Computed values

| formula | symmetry | functional | remark | total magnetic moment per formula unit [μB] |
|---|---|---|---|---|
| LiCaYMoO6 | Pc | r2SCAN meta-GGA | - | 0.00 |
| Mg6 Mn1 Ni1 O8 | P4/mmm | r2SCAN meta-GGA | other calculations of this phase find no net moment | 3.01 |
| Pd2GaBr7 | C2/m | r2SCAN+rVV10 | - | 0.00 |
| B2 Co2 Gd1 | I4/mmm | r2SCAN meta-GGA | the magnetic order is undecided | 7.0 |
| Al1 Fe2 Mn4 Pb1 | I4/mmm | DFT (PBEsol) | doubtful; another spin order may be lower | 12.41 |
| Hg2 In1 K1 S4 | I222 | r2SCAN meta-GGA | - | 0.00 |
| Ba1 Be2 O7 Si2 | Fmm2 | r2SCAN meta-GGA | - | 0.00 |
| stannite Cu₂MnSnS₄ | I4̄2m | DFT-LDA | other calculations of this phase find no net moment | 4.76 |
| Fe4 Pd1 Pt3 | Pmmm | v2-sregTM | - | 13.54 |
| Ba1 In2 O8 W2 | R3̄m | r2SCAN meta-GGA | - | 0.00 |
| Na2 Pt1 S2 | Cmc2₁ | HSE06 hybrid DFT | - | 0.00 |
| LaTiN2 | Pmmn | r2SCAN meta-GGA | - | 0.00 |
| Mn1 Ta1 V1 | Cmcm | r2SCAN meta-GGA | - | 0.00 |
| AlCr2TiN4 | P3m1 | r2SCAN meta-GGA | - | 0.09 |
| CoAgCu6 | Pmm2 | DFT (PBEsol) | - | 0.00 |
| Ba3YSb2O9 | Immm | r2SCAN meta-GGA | - | 0.00 |
| F4 Fe1 Sn1 | Cmmm | HSEsol | another spin order may be lower | 4.00 |
| Al1 Gd1 Zn1 | P6₃/mmc | r2SCAN meta-GGA | - | 7.61 |
| Co3 Fe3 Pd2 | P3m1 | r2SCAN meta-GGA | another spin order may be lower | 14.31 |
| Ag2 Cr1 O2 | P3̄m1 | r2SCAN+SOC | - | 2.76 |
| B4 Co1 Ni8 Pd2 Pt1 | Cm | HSE06 hybrid DFT | another spin order may be lower | 4.48 |
| Cu3 Li5 Se4 | P4̄3m | r2SCANh | - | 0.00 |
| alpha-Al₂O₃ | R3̄c | r2SCAN+rVV10 | - | 0.00 |
| ThMn12-type TiBe₁₂ | - | MS2 | - | 0.00 |